Calculated properties

CdSb2O6 (P-31m), at 600 K; r2SCAN meta-GGA; lattice thermal conductivity along the a axis within a single 100 nm grain: 4.3 W m-1 K-1; grain-interior phonon thermal conductivity parallel to b at 100 nm grain size: 4.3 W m-1 K-1; single-grain lattice thermal conductivity κl (c axis, 100 nm grain): 2.3 W m-1 K-1
NiGa(BO₃)₂ (No. 2), at 600 K; r²SCAN+U; lattice thermal conductivity along the a axis within a single 100 nm grain: 6.6 W m-1 K-1; grain-interior phonon thermal conductivity parallel to b at 100 nm grain size: 5.6 W m-1 K-1; single-grain lattice thermal conductivity κl (c axis, 100 nm grain): 5.0 W m-1 K-1
Ca₂NiTiO₆ (No. 148), at 300 K; r²SCAN+U; lattice thermal conductivity along the a axis within a single 100 nm grain: 3.0 W m-1 K-1; grain-interior phonon thermal conductivity parallel to b at 100 nm grain size: 3.0 W m-1 K-1; single-grain lattice thermal conductivity κl (c axis, 100 nm grain): 2.7 W m-1 K-1
Zn₃Al₂Se₆ (No. 146), at 600 K; r2SCAN meta-GGA; lattice thermal conductivity along the a axis within a single 100 nm grain: 1.8 W m-1 K-1; grain-interior phonon thermal conductivity parallel to b at 100 nm grain size: 1.8 W m-1 K-1; single-grain lattice thermal conductivity κl (c axis, 100 nm grain): 1.9 W m-1 K-1
RbWO(P₂O₇) (No. 14), at 300 K; r²SCAN+U; grain-interior phonon thermal conductivity parallel to b at 100 nm grain size: 0.78 W m-1 K-1
Ni₇PdSi₈ (No. 2), at 300 K; r2SCAN meta-GGA (remark: metallic, and in good metals electrons carry most of the heat; the lattice part leaves out scattering by electrons, so may be too high); lattice thermal conductivity along the a axis within a single 100 nm grain: 4.3 W m-1 K-1; grain-interior phonon thermal conductivity parallel to b at 100 nm grain size: 4.4 W m-1 K-1; single-grain lattice thermal conductivity κl (c axis, 100 nm grain): 4.0 W m-1 K-1
MgIn₂(BO₃)₂ (No. 2), at 300 K; r2SCAN meta-GGA; lattice thermal conductivity along the a axis within a single 100 nm grain: 4.5 W m-1 K-1; grain-interior phonon thermal conductivity parallel to b at 100 nm grain size: 2.9 W m-1 K-1; single-grain lattice thermal conductivity κl (c axis, 100 nm grain): 2.1 W m-1 K-1
Ga₄GeSb₂Se (No. 121), at 300 K; r²SCAN+rVV10; lattice thermal conductivity along the a axis within a single 100 nm grain: 5.2 W m-1 K-1; grain-interior phonon thermal conductivity parallel to b at 100 nm grain size: 5.2 W m-1 K-1; single-grain lattice thermal conductivity κl (c axis, 100 nm grain): 4.2 W m-1 K-1
LaCoSeO6 (P312), at 300 K; r²SCAN+U; lattice thermal conductivity along the a axis within a single 100 nm grain: 8.0 W m-1 K-1; grain-interior phonon thermal conductivity parallel to b at 100 nm grain size: 8.0 W m-1 K-1; single-grain lattice thermal conductivity κl (c axis, 100 nm grain): 5.4 W m-1 K-1
Ba₃Pt₂ZrO₉ (No. 194), at 300 K; r2SCAN meta-GGA; lattice thermal conductivity along the a axis within a single 100 nm grain: 2.7 W m-1 K-1; grain-interior phonon thermal conductivity parallel to b at 100 nm grain size: 2.7 W m-1 K-1; single-grain lattice thermal conductivity κl (c axis, 100 nm grain): 2.9 W m-1 K-1
Ce₃CdAlS₇ (No. 173), at 600 K; r2SCAN meta-GGA; lattice thermal conductivity along the a axis within a single 100 nm grain: 0.64 W m-1 K-1; grain-interior phonon thermal conductivity parallel to b at 100 nm grain size: 0.64 W m-1 K-1; single-grain lattice thermal conductivity κl (c axis, 100 nm grain): 0.82 W m-1 K-1
MgCoSiO₄ (No. 62), at 300 K; r²SCAN+U; lattice thermal conductivity along the a axis within a single 100 nm grain: 3.3 W m-1 K-1; grain-interior phonon thermal conductivity parallel to b at 100 nm grain size: 6.0 W m-1 K-1; single-grain lattice thermal conductivity κl (c axis, 100 nm grain): 5.9 W m-1 K-1